Simulation summary

Task: estimate the r2SCAN result for Na3Gd(CO3)3 (Ama2) (remark: without LO-TO splitting).
Answer: top optical phonon 1579 cm⁻¹

Task: estimate the r2SCAN with HSE06 band edges result for the vanadium self-interstitial in columbite-type zinc metavanadate (remark: further charges may be stable).
Answer: zero phonon line (hole capture at charge +4) 2.02 eV, relaxation energy (hole capture at charge +4) 0.62 eV, mean phonon energy (hole capture at charge +4) 78 meV, lower bound on the Huang Rhys factor (hole capture at charge +4) 7.9, classical barrier to nonradiative capture (hole capture at charge +4) 0.80 eV and emission peak if radiative (hole capture at charge +4) 1.40 eV